{"compound": "ZrFeC2", "space_group": "P4/nmm, no. 129", "method": "rVV10", "incompressibility [GPa]": 240}
{"compound": "CaMgF4", "space_group": "C2/c", "method": "r²SCAN", "incompressibility [GPa]": 85}
{"compound": "ThMn2B2", "space_group": "I4/mmm, no. 139", "method": "r²SCAN", "incompressibility [GPa]": 132}
{"compound": "Zr2BS", "space_group": "P63/mmc", "method": "r²SCAN", "incompressibility [GPa]": 148}
{"compound": "ThP2N4", "space_group": "C2", "method": "r²SCAN", "incompressibility [GPa]": 117}
{"compound": "HfZr2Pd4Ge2Si2", "space_group": "Immm, no. 71", "method": "GGA-PBEsol", "incompressibility [GPa]": 174}
{"compound": "CdIn2GeSb4", "space_group": "I-42m, no. 121", "method": "GGA-PBEsol", "incompressibility [GPa]": 45}
{"compound": "NiIn2TiO6", "space_group": "R3", "method": "r2SCAN+U", "incompressibility [GPa]": 178}
{"compound": "HfAg", "space_group": "P4/nmm, no. 129", "method": "r²SCAN", "incompressibility [GPa]": 127}
{"compound": "Pt4TiSSe9", "space_group": "P3m1, no. 156", "method": "rVV10", "incompressibility [GPa]": 48}
{"compound": "Ca3Cu2Zn2Sb4", "space_group": "P-3m1, no. 164", "method": "r²SCAN", "incompressibility [GPa]": 54}
{"compound": "Li2CaNiO3", "space_group": "R3m", "method": "r²SCAN", "incompressibility [GPa]": 127}